formula & space group & system & functional & remark & result & measured \\
\hline
MgGa & P-6m2 & (11-20) surface, 4.7 Å film & DFT (PBEsol) & doubtful & work function 3.89 eV & - \\
MgCd2ZnO4 (magnesium cadmium zinc oxide) & P3m1, #156 & - & r2SCAN meta-GGA & - & lowest optical phonon at the zone centre (negative if imaginary) 36.15 cm⁻¹; mean lattice thermal conductivity at 300 K 9.060 W/(m K); lattice thermal conductivity across the c axis at 300 K 11.37 W/(m K); mean lattice thermal conductivity at 300 K with a single isotope of each element 9.382 W/(m K) & - \\
Pb2MnO3 (lead manganese oxide) & P-3m1, #164 & on the lattice of Ba2MnO3 & r2SCAN meta-GGA & - & mean distance to the nearest neighbour 2.537 Å; mean distance from the Pb site to its 6 nearest neighbours 2.676 Å & - \\
AgBiO2 (silver bismuth oxide) & P21/m, #11 & - & r²SCAN + spin-orbit coupling & - & undoped Seebeck coefficient (900 K) -407 μV/K & - \\
MgGa2GeP4 & I-42m & - & derived from HSE06, and from the study of doping limits (r²SCAN, against HSE06's band edges) & - & span between the two doping limits 0.52 eV & - \\
trigonal hafnium disulfide (0001)/zircon-type calcium chromate (100) heterojunction & - & - & r²SCAN+rVV10 with HSE06 band edges & - & valence offset (film less substrate) 1.56 eV; conduction offset (film less substrate) -0.156 eV & - \\
amorphous hafnium oxide on In2AsP & - & - & dielectric-dependent PBE0 & a learned potential made the glass; this method failed its lab check & calculated insulator gap 6.233 eV & - \\
K2CdCl4 (potassium cadmium chloride) & C2/m, #12 & - & SevenNet-0+D3(BJ) (machine-learned potential) & - & bulk modulus 23 GPa & - \\
monoclinic ZrO2 & P21/c, #14 & N–Sc complex (N_O–Sc_Zr) & r2SCAN meta-GGA & N_O–Sc_Zr(+4) may not be converged; the host may rearrange around N_O–Sc_Zr(+3) & transition level above valence band (+4/+3) 0.21 eV & - \\
LiInP2O7 & P21 & - & GW (G0W0@r²SCAN) & - & calculated band gap 7.78 eV & - \\
brüggenite (Ca(IO3)2·H2O) & - & - & r2SCAN meta-GGA & - & formation energy -1.10 eV per atom & formation enthalpy = -309.1 kcal/mol for Ca(IO3)2(H2O)1 (298 K) \\
TaV2AuN (tantalum vanadium gold nitride) & P4/mmm, #123 & - & r2SCAN meta-GGA & - & Curie Weiss temperature -439 K & - \\